Calculated properties

According to r2SCAN, tetragonal BaRuZnP (space group #129) has a volume of the unit cell (Z = 2) of 191.4 Å³.
At the r2SCAN level, tetragonal KCo2Sb2 (space group #139) shows a volume of the conventional unit cell of 242.0 Å³, a number of formula units Z of 2 and a volume per atom of 24.20 Å³.
At the r2SCAN level, CaLaNi2Ga4 (space group Amm2) shows a unit cell volume (16 atoms) of 300.2 Å³.
At the PBE level, triclinic W2TiMoSi8 (space group #2) shows a conventional cell volume (Z = 1) of 165.2 Å³ and a volume per atom of 13.77 Å³.
According to TM, hexagonal ZrRuSi (space group #189) has a unit cell volume (Z = 3) of 141.5 Å³.
At the r²SCAN+U level, SrCrF5 (space group P21/c) shows a unit cell volume of 430.6 Å³ and a number of atoms in the cell of 28.
According to PBEsol, Li2VBiO6 (space group R3) has a volume of the conventional unit cell (hexagonal axes) of 330.8 Å³ and a number of formula units Z of 3.
According to r²SCAN+rVV10, tetragonal BaCdBiP (space group #129) has a unit cell volume of 233.8 Å³ and a number of formula units Z of 2.
At the PET-MAD-S 1.6 (machine-learned potential) level, monoclinic SrCdSbBr (space group #12) shows a cell volume of 523.1 Å³, a number of formula units Z of 4 and a volume per atom of 32.69 Å³.
According to MACE-MPA-0 (machine-learned potential), orthorhombic Yb2AgAuIn4 (space group #38) has a cell volume (Z = 2) of 389.1 Å³ and a volume per atom of 24.32 Å³.
At the r2SCAN level, monoclinic Ag3As11 (space group #8) shows a volume of the conventional unit cell (28 atoms) of 699.4 Å³.
At the rev-vdW-DF2 level, hexagonal LaPdP (space group #187) shows a cell volume V of 62.76 Å³ and a number of formula units Z of 1.
According to r²SCAN+D3(BJ), V3C (space group Pmmn) has a cell volume V (8 atoms) of 90.62 Å³.
At the r²SCAN+D4 level, Mg4HgSTe4 (space group R3m) shows a volume of the unit cell (hexagonal axes) of 941.8 Å³ and a number of formula units Z of 3.
At the r2SCAN level, cubic InN shows a unit cell volume of 125.3 Å³ and a number of atoms in the cell of 8.
According to LDA, Cs2SnP2Se6 (space group P21/c) has a unit-cell volume (Z = 4) of 1334 Å³.
At the PET-OMat-S+D3(BJ) (machine-learned potential) level, monoclinic CsRbLi3Br5 (space group #8) shows a volume of the unit cell of 583.4 Å³ and a number of atoms in the cell of 20.
At the LDA level, tetragonal Sn3S2Se (space group #139) shows a unit cell volume of 287.9 Å³, a number of formula units Z of 2 and a volume per atom of 23.99 Å³.
According to r²SCAN+D3(BJ), ZrSe2 (space group P63mc) has a unit cell volume (Z = 2) of 155.5 Å³.
At the r²SCAN+rVV10 level, monoclinic AuTaWTe5 (space group #6) shows a conventional cell volume of 441.6 Å³, a number of atoms in the cell of 16 and a volume per atom of 27.60 Å³.
At the PBE level, tetragonal ZrSnS4 (space group #115) shows a cell volume V of 132.1 Å³ and a number of atoms in the cell of 6.
At the r²SCAN+rVV10 level, orthorhombic MgSn4GeO6 (space group #25) shows a volume of the conventional unit cell (Z = 1) of 198.5 Å³.
At the r²SCAN+rVV10 level, CsNaZnTe2 (space group C2/c) shows a conventional cell volume (20 atoms) of 717.6 Å³ and a volume per atom of 35.88 Å³.
At the PET-OMat-S (machine-learned potential) level, monoclinic Ge7Si5 (space group #8) shows a cell volume of 533.8 Å³, a number of formula units Z of 2 and a volume per atom of 22.24 Å³.
According to r²SCAN+SOC, tetragonal HfZrZnAg (space group #99) has a unit cell volume (4 atoms) of 76.23 Å³ and a volume per atom of 19.06 Å³.
According to r2SCAN, monoclinic MgZn7O8 (space group #8) has a unit cell volume of 380.0 Å³, a number of formula units Z of 2 and a volume per atom of 11.87 Å³.
At the MACE-MPA-0 (machine-learned potential) level, cubic Cu3Ga (space group #225) shows a cell volume (Z = 4) of 203.5 Å³ and a volume per atom of 12.72 Å³.
At the optB88-vdW level, rhombohedral NbSe2 (space group #166) shows a volume of the unit cell (hexagonal axes, 9 atoms) of 210.3 Å³.
According to r2SCAN, tetragonal Pb4MgSeTe4 (space group #139) has a cell volume V (20 atoms) of 655.6 Å³.
At the PBEsol level, rhombohedral SbRuO3 (space group #161) shows a conventional cell volume (hexagonal axes) of 338.6 Å³, a number of formula units Z of 6 and a volume per atom of 11.29 Å³.
According to r²SCAN+D3(BJ), orthorhombic I4Br3F (space group #44) has a unit cell volume of 573.2 Å³ and a number of atoms in the cell of 16.
At the r2SCAN level, monoclinic NaO3 (space group #4) shows a unit cell volume (Z = 2) of 103.8 Å³.